Simulation summary

crystal & space group & case & theory & average κ_lat (r2SCAN+vdW, 300 K) [W m⁻¹ K⁻¹] & κ_lat along the lowest-conductivity axis (T = 300 K, BTE, r²SCAN) [W m⁻¹ K⁻¹] & κ_L,max/κ_L,min at 300 K (r2SCAN, BTE) & r2SCAN BTE mode-averaged phonon linewidth normalized by frequency at 300 K [%] & r2SCAN BTE coherent share of κ_lat at 300 K [%] \\
\hline
LiGa3As2Se2 & P-4m2 & temperature: 300 & Boltzmann equation in r2SCAN+rVV10 & 18.3 & 7.99 & 2.93 & 0.78 & 0.37 \\